## NbPt<sub>6</sub>Ni<sub>2</sub>, thin film exposing the (100) face, about 11 Å thick (on the ordered crystal's own axes)
DFT (PBEsol) results
workfunction: 5.20 eV

## ZrCoSn (10-10) (space group No. 189), terminated by ZrCoSn over Sn
DFT (r2SCAN) results
workfunction: 4.13 eV

## ZrSnSe4, sheet, +0.5% biaxial strain in its plane
DFT (PBEsol) results
workfunction: 5.91 eV

## CrIr (space group Pmma), (100) surface, 6.3 Å film
rMS-RPBEl results
remark: doubtful
workfunction: 4.77 eV

## Ti<sub>6</sub>GeSi (210) (space group No. 81)
DFT (r2SCAN) results
workfunction: 3.93 eV

## L12 FePd<sub>3</sub> (100), terminated by 2 Pd over FePd
DFT (r2SCAN) results
workfunction: 4.76 eV

## Pr<sub>2</sub>Ga (101) (space group No. 62)
r²SCAN+rVV10 results
workfunction: 3.27 eV

## YAl, thin film exposing the (001) face, about 11 Å thick, with In for the outermost Al
hybrid DFT (HSE06) results
workfunction: 3.63 eV

## Ho<sub>2</sub>NiIn (102) (space group No. 123), no spin
DFT (r2SCAN) results
workfunction: 3.41 eV

## YbPdGa (101) (space group No. 62), terminated by YbPd over Yb
DFT (r2SCAN) results
workfunction: 3.05 eV

## Sr2ZnRuO6 (space group C2/m), (31-1) surface, ending in O over O
DFT (r2SCAN) results
workfunction: 5.42 eV

## Mg3V2Al18 (space group Fd-3m), (100) surface, ending in Mg (out of MgAl4) over 4 Al
DFT (r2SCAN) results
workfunction: 4.16 eV

## D022 NbNi<sub>3</sub> (101), terminated by Ni over Ni and Nb
DFT (r2SCAN) results
workfunction: 4.56 eV

## Fe<sub>3</sub>Ni<sub>3</sub>B<sub>2</sub> (10-1) (space group No. 4)
DFT (r2SCAN) results
workfunction: 4.74 eV

## VWTc2 (space group Fm-3m), (311) surface
DFT (r2SCAN) results
workfunction: 3.99 eV

## UGeS (101) (space group No. 129), terminated by S over Ge
DFT (r2SCAN) results
workfunction: 4.54 eV

## WMo (space group Cmme), (010) surface, 6.7 Å film
optB88-vdW results
workfunction: 4.62 eV

## MgScZrIr (110) (space group No. 216), 4.7 Å film
hybrid DFT (HSE06) results
remark: doubtful: the k-mesh, or the interpolation on it, may be too coarse
workfunction: 4.03 eV

## Ba<sub>4</sub>Zn<sub>3</sub>Al (010) (space group No. 25), terminated by Ba<sub>2</sub>Zn<sub>2</sub> over Ba<sub>2</sub>ZnAl
DFT (r2SCAN) results
workfunction: 2.83 eV

## Sc<sub>2</sub>Ni<sub>2</sub>In (110) (space group No. 127), terminated by half a layer of In over Sc
DFT (r2SCAN) results
workfunction: 4.06 eV

## V<sub>3</sub>Ir<sub>2</sub>Pt (001) (space group No. 123), terminated by Pt over V
DFT (r2SCAN) results
workfunction: 4.68 eV

## V<sub>7</sub>S<sub>8</sub> (110) (space group No. 2), terminated by V over 2 S, V, VS<sub>2</sub> and 2 V
DFT (r2SCAN) results
workfunction: 3.63 eV

## Ca2Rh3Ge5 (space group Ibam), (021) surface
DFT (r2SCAN) results
workfunction: 4.07 eV

## Ca<sub>6</sub>Ag<sub>16</sub>N (211) (space group No. 229), terminated by half a layer of Ag over Ca<sub>2</sub>Ag<sub>2</sub>
DFT (r2SCAN) results
workfunction: 3.25 eV